Simulation summary

Zr2PdGe (P4/mmm, no. 123) / PBEsol+DMFT / electronic heat capacity coefficient γ 8.016 mJ/(mol K²)
Ba3GeS5 (I4/mcm, no. 140) / r²SCAN+rVV10 / isochoric heat capacity (50 K) 86.4 J/(mol K) / isochoric heat capacity (100 K) 149.4 J/(mol K) / isochoric heat capacity (200 K) 194.4 J/(mol K) / isochoric heat capacity (298 K) 208.8 J/(mol K) / isochoric heat capacity (600 K) 220.5 J/(mol K) / isochoric heat capacity (1000 K) 223.2 J/(mol K)